Calculated properties

formula & space group & system & functional & remark & result \\
\hline
Sc3C2Ge & P63/mmc & -2.25% biaxial strain in the (11-20) plane & DFT (LDA) & - & density of states within about 0.4 eV of the Fermi level 0.604 states/eV per atom \\
In$_{2}$Ga$_{2}$N$_{3}$As & #160 & neutral nitrogen vacancy (next to 1 Ga and 3 In), 32-site supercell & DFT (r2SCAN) & - & density of states within about 0.4 eV of the Fermi level 0.124 states/eV per atom \\
tantalum molybdenum nitride (TaMo$_{2}$N$_{3}$) & #162 & - & hybrid DFT (HSE06) & - & density of states within about 0.4 eV of the Fermi level 0.356 states/eV per atom \\
Mg3ZnGe8 & R-3m & - & DFT (r2SCAN) & - & density of states within about 0.4 eV of the Fermi level 0.203 states/eV per atom \\
intermetallic MgZrGa$_{6}$ & #123 & neutral zirconium vacancy, 32-site supercell & DFT (LDA) & - & density of states within about 0.4 eV of the Fermi level 0.398 states/eV per atom \\
intermetallic MgCu$_{2}$ & #194 & neutral copper vacancy (site 1 of 2), 36-site supercell & r2SCAN+rVV10 & - & density of states within about 0.4 eV of the Fermi level 0.364 states/eV per atom \\
lanthanum aluminum germanide (LaAlGe) & #194 & strontium-for-lanthanum substitution (site 1 of 2), substituted fraction x = 1/12 & DFT (r2SCAN) & - & density of states within about 0.4 eV of the Fermi level 0.347 states/eV per atom \\
niobium titanium tin sulfide (Nb$_{2}$TiSnS$_{8}$) & #2 & - & HSE06+D3(BJ) & - & density of states within about 0.4 eV of the Fermi level 0.342 states/eV per atom; highest zone-centre vibration of the computed cell 372.4 cm⁻¹ \\
intermetallic Pd$_{5}$Ag$_{2}$Bi & #12 & neutral antisite silver on the palladium sublattice (next to 4 Ag, 2 Bi and 6 Pd), 32-site supercell & HISS & - & density of states within about 0.4 eV of the Fermi level 0.279 states/eV per atom \\
FeCo2Al4 & I4/mmm & - & DFT-PBEsol & - & density of states within about 0.4 eV of the Fermi level 0.484 states/eV per atom; spin polarisation near the Fermi level 1.39 %; largest spin moment on one atom 0.063 μB \\
Be2Hf & P6/mmm & As substituting for Be, 1 in 24 & MS-B86bl & - & density of states within about 0.4 eV of the Fermi level 0.488 states/eV per atom \\
intermetallic Zr$_{11}$TaCo$_{2}$Ga$_{4}$ & #38 & - & hybrid DFT (HSE06) & - & density of states within about 0.4 eV of the Fermi level 0.807 states/eV per atom \\
intermetallic UAgCu$_{4}$ & #216 & hafnium-for-uranium substitution, substituted fraction x = 1/4 & hybrid DFT (HSE06) & not the ground state; doubtful: the cells may be in different spin or electronic states, so their differences needn't come from the stated change & density of states within about 0.4 eV of the Fermi level 0.374 states/eV per atom; spin polarisation near the Fermi level 3.94 % \\
Ca$_{6}$As$_{3}$O$_{2}$ & #69 & antimony-for-arsenic substitution (8-fold site), substituted fraction x = 1/9 & GAM & - & density of states within about 0.4 eV of the Fermi level 0.535 states/eV per atom \\
zirconium niobium vanadium nitride (ZrNb$_{4}$VN$_{6}$) & #146 & - & DFT (r2SCAN) & - & density of states within about 0.4 eV of the Fermi level 0.309 states/eV per atom \\
HfZr2C2N & P3m1 & neutral C vacancy (next to 3 Hf and 3 Zr), 24-atom cell & hybrid DFT (HSE06) & - & density of states within about 0.4 eV of the Fermi level 0.190 states/eV per atom \\
intermetallic La$_{3}$Ag$_{5}$Zn$_{6}$ & #12 & neutral antisite silver on the lanthanum sublattice (17-fold site), 28-site supercell & DFT-PBEsol & - & density of states within about 0.4 eV of the Fermi level 0.519 states/eV per atom \\
Cr3PdN & Pm-3m & - & rMS-RPBEl & not the ground state; doubtful & density of states within about 0.4 eV of the Fermi level 1.194 states/eV per atom \\
intermetallic SrMg$_{2}$Pt & #160 & - & DFT (r2SCAN) & - & density of states within about 0.4 eV of the Fermi level 0.523 states/eV per atom \\
A15 V$_{3}$Ir & - & nickel-for-iridium substitution, substituted fraction x = 1/8 & DFT (r2SCAN) & - & density of states within about 0.4 eV of the Fermi level 0.789 states/eV per atom \\
intermetallic SrPtAl$_{2}$ & #166 & neutral antisite platinum on the aluminum sublattice, 32-site supercell & DFT (r2SCAN) & - & density of states within about 0.4 eV of the Fermi level 0.481 states/eV per atom \\
δ′-NbN & P63/mmc & As substituting for N, 1 in 18 & optB88-vdW & - & density of states within about 0.4 eV of the Fermi level 0.247 states/eV per atom \\
V & #223 & - & r2SCAN+rVV10 & - & density of states within about 0.4 eV of the Fermi level 1.260 states/eV per atom \\
Fe$_{6}$C$_{3}$N$_{2}$ & #166 & under 4 GPa & DFT (r2SCAN) & - & density of states within about 0.4 eV of the Fermi level 0.769 states/eV per atom \\
HfTi2N3 & C2/m & -1% biaxial strain in the (010) plane & DFT (r2SCAN) & - & density of states within about 0.4 eV of the Fermi level 0.380 states/eV per atom; energy relative to the unstrained cell 4.418 meV/atom; mean in-plane stress, positive in tension -6.803 GPa \\
cadmium mercury arsenide (CdHgAs$_{4}$) & #22 & - & DFT (r2SCAN) & - & density of states within about 0.4 eV of the Fermi level 0.084 states/eV per atom; energy of mixing from CdAs2 and HgAs2 in the I4122 structure 6.316 meV/atom \\
zirconium ruthenium aluminum germanide (Zr$_{3}$RuAl$_{3}$Ge$_{2}$) & #157 & indium-for-germanium substitution, substituted fraction x = 1/6 & MS2 & - & density of states within about 0.4 eV of the Fermi level 0.518 states/eV per atom \\
Ti2MnPt2CoAl2 & C222 & C222 order & hybrid DFT (HSE06) & - & density of states within about 0.4 eV of the Fermi level 0.074 states/eV per atom; spin polarisation near the Fermi level 72.04 %; largest spin moment on one atom 1.831 μB \\
intermetallic Co$_{2}$Cu$_{2}$Al$_{3}$ & #107 & neutral antisite cobalt on the copper sublattice (next to 5 Al, 5 Co and 4 Cu), 35-site supercell & DFT (r2SCAN) & - & density of states within about 0.4 eV of the Fermi level 0.478 states/eV per atom; spin polarisation near the Fermi level -24.59 %; net spin moment of the cell 8.441 μB; largest spin moment on one atom 1.638 μB \\
In2CuAu3Sn3 & P3m1 & Mg substituting for In (4-fold site), 1 in 8 & hybrid DFT (HSE06) & - & density of states within about 0.4 eV of the Fermi level 0.303 states/eV per atom \\
zirconium vanadium niobium nitride (Zr$_{3}$V$_{2}$NbN$_{6}$) & #156 & - & HSEsol & - & density of states within about 0.4 eV of the Fermi level 0.422 states/eV per atom \\
intermetallic LaAuAl & #44 & fixed LaZnAl cell & LAK & - & density of states within about 0.4 eV of the Fermi level 0.540 states/eV per atom \\